| Compound | Space group | Case | Functional | Remark | Result | observed |
|---|---|---|---|---|---|---|
| Pb3Sn3SeS5 | Cm | +1.5% biaxial strain in the (100) plane, other dimensions held | DFT (LDA) | - | E_strain 3.306 meV/atom; average of the two in-plane principal stresses (tension taken as positive) 1.348 GPa | - |
| wurtzite indium phosphide | P6₃mc, #186 | uniaxially strained by +1.5% along [1-100] | DFT-r2SCAN | - | lowest zone-center optical phonon frequency (negative if imaginary) 54.06 cm-1; mean phonon thermal conductivity κph at a temperature of 300 K 69.93 W/m·K; phonon thermal conductivity perpendicular to the c-axis at 300 K 70.87 W/m·K; lattice thermal conductivity parallel to c (300 K) 68.06 W/m·K; mean phonon thermal conductivity κph at 300 K, excluding phonon-isotope scattering 70.51 W/m·K | InP (zincblende, F-43m): thermal conductivity 0.67 W/(cm K), or 67 W/(m K) (300 K, n-type, 7e15 to 2e17 cm-3, macrocrystalline); unstrained InP (zincblende, F-43m): thermal conductivity 68 W/(m K) (298 K), thermal conductivity 0.7 W/(cm K) (300 K) |
| Cs₂VBr₅Cl | Fmm2, #42 | - | DFT-HSE06 | - | size of the largest magnetic moment inside any vanadium atomic sphere 0.99 μB | - |
| Li₂SnCl₆ | P-31m, #162 | - | DFT-HSE06 | - | calculated Eg 4.32 eV | - |
| VFeCoNi | Pmmm, #47 | in the unit cell of VFeCoAg | DFT-PBEsol | doubtful | density of states within about 0.2 eV of the Fermi energy 0.645 states/eV per atom; mean Fermi velocity ⟨vF⟩ 2.641 10⁵ m/s; spin polarisation near the Fermi level -84.44 %; maximum local spin moment 2.093 μB; E_MAE (easy axis > 0) -0.008 meV/atom; magneto-crystalline anisotropy energy (MAE) per volume (positive values favour an easy axis) -0.105 MJ/m³ | - |
| Li₂PbHgBr₆ | R3, #146 | - | r²SCAN+rVV10 shifted to the HSE06 gap | - | direct-transition absorption onset at α = 1 × 10⁴ cm⁻¹ 3.13 eV; calculated offset of the absorption onset above the band gap 0.15 eV; direct-transition absorption onset at α = 10 × 10⁴ cm⁻¹ 3.17 eV; α_dir(589 nm) 0.00 per μm; η_max of an ideal 0.5 μm thick solar cell (direct transitions only) 2.7 % | - |
| Cs₃RbK₂As₂ | P3m1, #156 | - | r²SCAN+rVV10 | - | electron effective mass mn* (density of states) 0.19 mₑ; conduction band effective density of states Nc at 300 K 2.2e+18 cm⁻³; ΔE to next CB 1.64 eV; hole effective mass 2.3 mₑ; hole density-of-states effective mass 4.3 mₑ; effective density of states in the valence band at 300 K 2.3e+20 cm⁻³ | - |
| cubic dicalcium silicide | - | - | DFT-r2SCAN | - | static dielectric constant κ 16.1 | - |
| CaYbGe₂N₄ | I-4, #82 | - | r²SCAN shifted to the HSE06 gap | - | n⊥c (λ = 589 nm) 2.51; refractive index for 589 nm light polarised parallel to the c-axis 2.42 | - |
| Ni₁₅RhZn₄ | P4/mmm, #123 | - | DFT-r2SCAN | - | average Bader volume per Ni atom 11.1 Å³; average Bader volume per Rh atom 14.2 Å³; average Bader volume per Zn atom 10.5 Å³ | - |
| K5LiIn2NHS5 | Cc | - | derived from HSE06, and from the study of self-trapping (r²SCAN+rVV10, with the carrier's self-interaction removed), with any spin-orbit correction | - | calculated Eg (incl. any SOC shift) − STH level depth 1.57 eV | - |
| C13H11Cl2N | P-1 | - | r²SCAN+rVV10 | - | hull distance 199 meV/atom; cohesive energy per atom 5.02 eV/atom; mass per unit volume 1.57 g/cm^3 | - |
| Mg₂VO₃ | P-3m1, #164 | - | r²SCAN+U | - | calculated Eg 2.45 eV | - |
| SrNiRuAs₂ | I-4m2, #119 | - | r²SCAN + spin-orbit coupling | - | Ru orbital moment for magnetization along the c axis -0.014 μB; orbital moment μL of Ni for spins parallel to the a axis 0.003 μB; orbital moment μL of Ru for spins parallel to the a axis -0.002 μB | - |
| CaZrZn₂ | P4/mmm, #123 | - | DFT-r2SCAN | - | K0 66 GPa | - |
| MoSSe/MoS₂ vdW heterojunction | - | - | HSE06 with r²SCAN's spin-orbit shift | - | calculated band gap of the bottom layer 2.074 eV; calculated band gap of the top layer 1.938 eV | - |